Computed values

Formula & Space group & Theory & Result \\
\hline
Bi2 Cu1 Rb5 & R-3m & hybrid DFT (HSE06) & unit-cell volume (hexagonal axes) 1021 Å³; number of formula units Z 3 \\
F11 Pa1 Sr2 & Ibam & DFT (r2SCAN) & volume of the unit cell 1068 Å³; number of formula units Z 4 \\
Hf2 Mo1 Pd1 & Cmmm & vdW-DF3-opt2 & unit cell volume (Z = 2) 143.3 Å³ \\
Al1 C1 Co2 Y1 & Cmcm & DFT-PBEsol & unit cell volume 267.3 Å³; number of formula units Z 4 \\
Cr3 Li4 O8 V1 & C2/m & r2SCAN+U & unit cell volume 281.6 Å³; number of atoms in the cell 32 \\
Ca1 Ge1 H1 Li1 O4 & P21 & MACE-MPA-0+D3(BJ) (machine-learned potential) & volume of the conventional unit cell (Z = 2) 184.6 Å³ \\
Co1 Ru3 & Pmm2 & DFT-PBEsol & volume of the conventional unit cell 50.29 Å³; number of atoms in the cell 4; volume per atom 12.57 Å³ \\
Sr2Cu2AsP & P-6m2 & DFT (r2SCAN) & unit cell volume 129.1 Å³; number of atoms in the cell 6 \\
As5 La8 S3 & R-3m & r2SCAN+D3(BJ)-ATM & unit cell volume (hexagonal axes, Z = 3) 1338 Å³; volume per atom 27.87 Å³ \\
lanthanum orthotellurate & P21 & DFT (r2SCAN) & volume of the conventional unit cell 837.0 Å³; number of formula units Z 6 \\
Cr1 Hg1 O10 V3 & C2/m & PBE+U & unit cell volume (Z = 4) 832.8 Å³ \\
MnZn3Pt12 & Im-3m & DFT-PBEsol & unit cell volume (32 atoms) 464.4 Å³; volume per atom 14.51 Å³ \\
Al1 Co3 Sc2 & R-3m & DFT (r2SCAN) & volume of the conventional unit cell (hexagonal axes, Z = 3) 263.7 Å³ \\
Cu3 In2 Sb4 & Pbca & r2SCAN+rVV10 & volume of the conventional unit cell (36 atoms) 794.9 Å³ \\
La2MgSnO6 & P21/c & hybrid DFT (HSE06) & unit cell volume (Z = 2) 258.8 Å³; volume per atom 12.94 Å³ \\
Nb4V2In3C3 & C2/c & DFT (r2SCAN) & conventional cell volume 720.5 Å³; number of atoms in the cell 48; volume per atom 15.01 Å³ \\